Calculated properties

| crystal | symmetry | method | absorption cross section per unit volume of a small sphere in water from 400 to 700 nm [μm²/μm³] | absorption cross section per unit volume of a small sphere in water from 700 to 1350 nm [μm²/μm³] |
|---|---|---|---|---|
| TiIr | Cmcm, No. 63 | DFT-r2SCAN | 7.8 | 2.5 |
| LiAu3 | Pm-3m | DFT-r2SCAN | 28 | 1.4 |